DFT results

r²SCAN+U gives MgNiMnO(PO4)2 in Pnma a depth of the other spin channel's band edge below the valence band maximum of 0.13 eV and a spin splitting between the conduction band edges of 1.53 eV.

r²SCAN+U gives tetragonal MnFr3F6 in No. 139 a depth of the other spin channel's band edge below the valence band maximum of 2.25 eV and a spin splitting between the conduction band edges of 2.02 eV.

r2SCAN predicts that orthorhombic PaK5F9 in No. 36 has a depth of the other spin channel's band edge below the valence band maximum of 4.84 eV and a spin splitting between the conduction band edges of 0.53 eV.

r²SCAN+rVV10 predicts that monoclinic C16H12CoN6S2 in No. 15 has a depth of the other spin channel's band edge below the valence band maximum of 0.33 eV and a spin splitting between the conduction band edges of 1.14 eV.

r²SCAN+rVV10 gives Cs4U(SCN)8 in P4/n a depth of the other spin channel's band edge below the valence band maximum of 1.07 eV and a spin splitting between the conduction band edges of 0.80 eV.

r²SCAN+U predicts that orthorhombic MnBiCa2O6 in No. 36 has a depth of the other spin channel's band edge below the valence band maximum of 0.34 eV and a spin splitting between the conduction band edges of 0.90 eV.

r²SCAN+U gives Pb2MnV2O8(OH) in P21/m a depth of the other spin channel's band edge below the valence band maximum of 0.66 eV and a spin splitting between the conduction band edges of 1.27 eV.

r²SCAN+U gives Bi3V16O32 in P1 a depth of the other spin channel's band edge below the valence band maximum of 1.63 eV and a spin splitting between the conduction band edges of 0.16 eV.